Task: estimate the r2SCAN result for YPd2Sn (space group Fm-3m).
Answer: unit cell volume (16 atoms) 307.7 Å³ and volume per atom 19.23 Å³

Task: estimate the r2SCAN result for the Pd-Pt-Pb compound PdPt₃Pb₄ (space group P-3m1).
Answer: unit cell volume (8 atoms) 177.8 Å³

Task: estimate the r2SCAN result for TmMn₂Ge₂ (thulium manganese germanide) (space group I4/mmm).
Answer: unit-cell volume 176.3 Å³, number of formula units Z 2 and volume per atom 17.63 Å³

Task: estimate the PBEsol result for hcp zinc.
Answer: volume of the unit cell (2 atoms) 28.24 Å³